formula & symmetry & theory & remark & index of refraction at 193 nm \\
\hline
hexagonal ordered BaCuP0.5As0.5 & P-6m2 & DFT (PBEsol) & doubtful: two programs disagree under PBEsol & 1.479 \\